DFT results

[the study of adsorption in HSE06+D4 (starting from r2SCAN's structures)] Ta2Mo [I4/mmm], (103) surface: energy change on oxygen adsorption using the HSE06 hybrid functional with Grimme's D4 dispersion = -2.547 eV